With MACE-MPA-0 (machine-learned potential), we obtain for Y2ScGa3O9 in P63 a unit cell volume (30 atoms) of 366.6 Å³ and a volume per atom of 12.22 Å³.
Calculations on KBiW2O8 in I-4, No. 82 with MACE-MPA-0 (machine-learned potential) yield a cell volume V (Z = 2) of 361.4 Å³.
Calculations on NaVS3 in R3c, No. 161 with SevenNet-0+D3(BJ) (machine-learned potential) yield a unit cell volume (hexagonal axes) of 586.5 Å³ and a number of atoms in the cell of 30.
Calculations on Pd7Cu2 in C2/m, No. 12 with DFT-PBEsol yield a unit-cell volume of 250.2 Å³ and a number of formula units Z of 2.
Calculations on PtGa4 in Fmmm, No. 69 with PET-OMat-S (machine-learned potential) (remark: doubtful: it relaxed to a cell whose proportions differ from the given one's by over 8%) yield a volume of the conventional unit cell (20 atoms) of 391.6 Å³.
Calculations on Y2HfN3 in Immm with DFT-r2SCAN yield a unit cell volume (12 atoms) of 160.9 Å³.
With PET-MAD-S 1.6 (machine-learned potential), we obtain for Na2CdSiS3Te in Cm, No. 8 a unit-cell volume of 404.2 Å³, a number of atoms in the cell of 16 and a volume per atom of 25.26 Å³.
Calculations on alpha-Ca with DFT-PBEsol yield a unit-cell volume (4 atoms) of 162.4 Å³ and a volume per atom of 40.60 Å³.
With DFT-r2SCAN, we obtain for Pd2Cu in P63/mmc, No. 194 a unit cell volume of 83.46 Å³, a number of formula units Z of 2 and a volume per atom of 13.91 Å³.
Calculations on Ta in Im-3m, No. 229 with MACE-MPA-0 (machine-learned potential) yield a unit-cell volume (2 atoms) of 36.55 Å³.
With DFT-r2SCAN, we obtain for Rb2AgTaS4 in Fddd, No. 70 a volume of the unit cell of 1936 Å³ and a number of atoms in the cell of 64.
With DFT-PBE, we obtain for BaRu2Bi2 in I4/mmm a volume of the conventional unit cell (Z = 2) of 265.7 Å³ and a volume per atom of 26.57 Å³.
With PET-OMAD-S (machine-learned potential), we obtain for WMo7 in Cmmm, No. 65 a unit-cell volume of 246.1 Å³ and a number of formula units Z of 2.
Calculations on Ti2Al2C3 in C2/m, No. 12 with SevenNet-0 (machine-learned potential) yield a unit-cell volume (Z = 2) of 163.8 Å³.
Calculations on LiIrIn2 in Fm-3m, No. 225 with DFT-r2SCAN yield a unit cell volume (Z = 4) of 272.0 Å³.
Calculations on CsCa23Zr3TaO32 in Fmm2, No. 42 with r2SCAN0 yield a unit cell volume of 3526 Å³ and a number of atoms in the cell of 240.